Within r²SCAN+rVV10, a film of rhombohedral thorium(IV) nitride (0001) on orthorhombic strontium indate (001) is found to have a work of separation W_sep of 1.39 J m⁻², a shortest nearest-neighbour distance across the interface of 2.30 Å and an interface dipole of 1.02 eV.
MgHf5 in P-62m, No. 189 was studied in DFT (r2SCAN), where its optical absorption per unit volume of a small spherical particle in water between 400 and 700 nm equals 14 μm²/μm³ and its optical absorption per unit volume of a small spherical particle in water between 700 and 1350 nm equals 4.5 μm²/μm³.